Simulation summary

the Co-Ir compound CoIr (P4/nmm) (ordered, space group P4/nmm, 50% unlike pairs) was studied in PET-OMat-S (machine-learned potential), where its relative energy taking the P4/nmm atomic ordering with 17% unlike-species pairs as zero equals -4.944 meV per atom.